{"formula": "In2Ga3As4P", "sg": "Cm", "xc": "r²SCAN", "D_calc [g/cm3]": 5.244, "⟨dNN⟩ [Å]": 2.464, "cell length a [Å]": 21.30, "unit-cell parameter b [Å]": 4.087, "lattice parameter c [Å]": 5.816, "β angle of the conventional unit cell [deg]": 105.7}